First-principles data

C14H14B2CuN2O8S4 (space group P-1, triclinic) by r2SCAN+rVV10 shifted to the HSE06 gap → zero-frequency electronic refractive index 1.91, high-frequency dielectric constant 3.66, 589 nm refractive index 2.01, Δn (long-wavelength limit) 0.487, refractive-index anisotropy at 589 nm 0.561, E_onset (direct absorption, α = 1/μm) 3.07 eV
YVO4 (space group I4_1/amd, tetragonal), 1s core orbital of oxygen, reference: IrO2, in space group 136 by DFT (r2SCAN) → core-level-to-VBM binding energy difference 527.85 eV, core-electron binding energy shift (ΔCEBE) -2.15 eV, core-level binding energy shift due to initial-state effects -3.57 eV, final-state screening contribution to the chemical shift 1.41 eV